DFT results

Q: What does r²SCAN0 give for CsCl-type RuGa?
A: The unit cell volume (Z = 1) is 26.36 Å³ and the volume per atom is 13.18 Å³.

Q: What does r²SCAN+rVV10 give for rhombohedral GeI3 in No. 148?
A: The volume of the unit cell (hexagonal axes) is 848.9 Å³ and the number of atoms in the cell is 24.